Calculated properties

| Compound | Space group | Case | Theory | Remark | Enthalpy of formation [eV/atom] | experiment |
|---|---|---|---|---|---|---|
| CaTh3Ni4 | Pmmn | NM calculation | r²SCAN+rVV10 | - | -0.3 | - |
| Sr2MnOsO6 | I4/m | - | r²SCAN+rVV10 | - | -2.4 | - |
| MgZnGa4O8 | F-43m | - | MACE-MPA-0+D3(BJ) (machine-learned potential) | - | -2.2 | - |
| SrHf2TaS6 | C2/m | - | r²SCAN | - | -1.7 | - |
| KAu2Bi | P6_3/mmc | NM calculation | r²SCAN | - | -0.2 | - |
| PbSiTeO6 | P312 | - | HSE06 | - | -1.6 | - |
| Li2CuGe2 | I4_1/amd | - | r²SCAN | - | -0.3 | - |
| In2AlPSb2 | I-4m2 | - | rSCAN | doubtful: it includes the strain energy of another functional's geometry | -0.3 | - |
| MgCl2 | P4_2/nmc | - | r²SCAN+rVV10 | - | -2.1 | MgCl2 (trigonal, R-3m): formation enthalpy -641 kJ/mol |
| SrHgPb | P6_3mc | - | r²SCAN | - | -0.6 | - |
| Rh2BeAl2 | P4/nmm | - | r²SCAN | - | -0.8 | - |
| Li2ZnGe | F-43m | - | PBEsol+D3(BJ) | doubtful: it includes the strain energy of another functional's geometry | -0.4 | - |
| Na2Ca2Br3Cl3 | R3 | - | r²SCAN | - | -2.3 | - |
| Cu3Ir | Pm-3m | - | PBEsol | - | 0.1 | - |
| BaZnOTe | R3m | - | HSE06 | - | -1.8 | - |
| FeSbOF5 | Imma | - | r²SCAN+U | - | -2.4 | - |
| VW2MoC4 | Pmm2 | - | SevenNet-0 (machine-learned potential) | - | -0.2 | - |
| GaAlP2 | P3m1 | P3m1 configuration, 38% heteroatomic pairs | PBE | - | -0.5 | - |
| RbAg3Br4 | I-42m | - | r²SCAN | - | -0.8 | - |
| Ba3Mg4Si4 | I4/mmm | - | PBE | - | -0.4 | - |
| DyGa3Ge3 | R3 | - | r²SCAN | - | -0.3 | - |
| TiIrAl | I4mm | - | r²SCAN | - | -0.8 | - |
| Cs3Tl3Cr2Se6 | P-62m | - | PBE | - | -0.7 | - |
| CrTiO3 | R3c | - | r²SCAN+rVV10 | - | -2.8 | - |
| GaSc3O6 | R3 | - | PBE | doubtful: it includes the strain energy of another functional's geometry | -3.0 | - |
| BiIrF6 | R-3 | - | r²SCAN | - | -2.0 | - |
| Sc2H3 | P-4m2 | - | PBEsol | - | -0.7 | - |
| Tl2PbSe3 | I4/mmm | - | r²SCAN | - | -0.4 | - |
| CsFe2Zn2As3 | P4mm | - | PBE | - | -0.2 | - |
| KCrCoP2 | I-4m2 | - | r²SCAN | - | -0.5 | - |
| tetragonal CrB | - | - | PBE | - | -0.5 | CrB (orthorhombic, Cmcm): formation enthalpy -0.391 eV/atom |
| PbHfF8 | C2/m | - | r²SCAN+rVV10 | - | -3.0 | - |